Calculated properties

monoclinic Zn2MgTe3(3 3 -1) surface in Cc, outermost layer Zn2MgTe3, subsurface Zn2MgTe3, from the bulk band edges by r²SCAN+rVV10 -> surface electron affinity 3.45 eV
monoclinic Y15LaO24(0 0 1) surface in C2, outermost layer YO2, subsurface O, from the bulk band edges by DFT-HSE06 -> surface electron affinity 0.27 eV
GeBiGaTe4, free-standing 2D crystal by DFT-r2SCAN (remark: doubtful) -> electron affinity 4.75 eV
rhombohedral Tl2SrO2 in R-3m, free-standing 2D crystal, 3 layers thick by rVV10 -> surface electron affinity 3.29 eV
NiNb2O6 in P42/mnm, (001) surface, ending in half a plane of NiO2 over NbO2, from the bulk band edges by r²SCAN+U -> surface electron affinity 3.74 eV
Rb2Co3S4 in Ibam, (112) surface, ending in S over Rb, from the bulk band edges by DFT-r2SCAN -> surface electron affinity 3.45 eV
hexagonal CdBaOPo(11-20) surface in P63mc, film thickness 6.7 Å by DFT-r2SCAN -> surface electron affinity 2.62 eV
hexagonal Sn3BaO4(11-20) surface in P-62c, outermost layer Sn, subsurface Sn and 2 O, from the bulk band edges by DFT-r2SCAN -> surface electron affinity 3.07 eV
triclinic InClBr2 in P1, free-standing 2D crystal, 2 layers thick by r²SCAN+rVV10 -> surface electron affinity 4.16 eV
BaLa2PtO5 in P4/mbm, (101) surface, ending in La over 2 O, from the bulk band edges by DFT-HSE06 -> surface electron affinity 0.82 eV
In3GaSb4 in P-43m, (100) surface, ending in half a plane of In over 2 Sb, from the bulk band edges by r²SCAN+rVV10 -> surface electron affinity 4.31 eV
rhombohedral PtMgBa3O6(01-12) surface in R-3c, outermost layer O, subsurface Ba, from the bulk band edges by DFT-r2SCAN -> surface electron affinity 1.14 eV
rhombohedral Zn4CdS2Se3(11-20) surface in R3m, film thickness 7.9 Å by DFT-r2SCAN -> surface electron affinity 3.72 eV
monoclinic Fe2O9S2(1 0 -1) surface in C2/m, outermost layer O, subsurface FeO2, from the bulk band edges by DFT-HSE06 -> surface electron affinity 4.81 eV
pseudobrookite-type TiAl2O5(0 1 1) surface, outermost layer O, subsurface TiO, from the bulk band edges by DFT-r2SCAN -> surface electron affinity 3.64 eV
Te2Se, sheet, two layers, parallel, Te over Te by DFT (LDA) (remark: doubtful: a label or description may not fit the structure that was computed) -> electron affinity 5.40 eV
hexagonal AuLa3SiS7(10-10) surface in P63, outermost layer a half-occupied layer of Au, subsurface S, from the bulk band edges by DFT-r2SCAN -> surface electron affinity 3.40 eV
Rb3K2AgSb2 in R-3m, (11-20) surface, 9.1 Å film by AM05 -> surface electron affinity 1.87 eV
tetragonal HgMgSi2As4(0 0 1) surface in I-4, outermost layer a half-occupied layer of As, subsurface HgSi, from the bulk band edges by DFT-HSE06 -> surface electron affinity 4.07 eV
ZnIn2SnSb4 in I-42m, (100) surface, 12.8 Å film by DFT-HSE06 -> surface electron affinity 4.33 eV
monoclinic BaAs2(0 0 1) surface in Pc, outermost layer BaAs, subsurface As, from the bulk band edges by r²SCAN+rVV10 -> surface electron affinity 3.55 eV
tetragonal CdAs2(1 0 0) surface in I4122, outermost layer 2 As, subsurface As, from the bulk band edges by r²SCAN+rVV10 -> surface electron affinity 4.75 eV
monoclinic YLuO3(1 1 -1) surface in C2, outermost layer LuO3, subsurface Lu2YO3, from the bulk band edges by DFT-HSE06 -> surface electron affinity 0.49 eV
tetragonal GaMg2AgTe4(1 0 1) surface in I-42m, outermost layer a half-occupied layer of Ag, subsurface Te, from the bulk band edges by r²SCAN+rVV10 -> surface electron affinity 3.76 eV